| formula | symmetry | theory | distance to the next valence band of its spin [eV] |
|---|---|---|---|
| TlSrLaCuO$_5$ | P4mm, #99 | r2SCAN meta-GGA | 0.83 |
| CsBaCrH6 | P3m1 | r2SCAN meta-GGA | 0.10 |
| Ba3YU2O9 | Cm | r2SCAN+U | 0.29 |
| rubidium sodium copper fluoride (Rb$_4$NaCu$_3$F$_{12}$) | I4/mmm, #139 | r2SCAN meta-GGA | 0.00 |
| LiFeP$_2$O$_7$ | C2, #5 | r2SCAN+U | 0.21 |
| Li-Gd-Ni-Sn compound LiGdNiSn | F$\bar{4}$3m, #216 | r2SCAN meta-GGA | 0.13 |
| lithium rhodium plutonium sulfide (Li$_3$Rh$_2$PuS$_6$) | C2/m, #12 | r2SCAN meta-GGA | 0.25 |